Simulation summary

| crystal | space group | method | result |
|---|---|---|---|
| Sc2ZrPd2Pt | Immm | BEEF-vdW | unit cell volume (Z = 2) 231.2 Å³ |
| Ga2IBr | C2/m | PET-MAD-S 1.6+D3(BJ) (machine-learned potential) | volume of the unit cell 543.4 Å³; number of atoms in the cell 16 |
| Ta2NbVO10 | Pm | PET-OMAD-S (machine-learned potential) | cell volume V (14 atoms) 237.3 Å³; volume per atom 16.95 Å³ |
| HfGe2NbO8 | Pmm2 | PBE+D3(BJ) | cell volume V 127.7 Å³; number of formula units Z 1; volume per atom 10.64 Å³ |